First-principles data

BaRuCl$_6$ (C2/c, no. 15); r²SCAN+rVV10; energy above the convex hull 0.0 meV per atom; E$_{coh}$ per atom 3.75 eV per atom; mass density 3.53 g/cm3
TiNb$_{12}$In$_3$ (Pmmm, no. 47); DFT (r2SCAN); width of the hyperbolic frequency range 0.00 eV; interband ε$_2$ averaged over 800–2500 nm 57